Computed values

compound; method; Cr local moment (4f moments not included) [μ_B]
zircon-type TbCrO4; r2SCAN meta-GGA; 0.77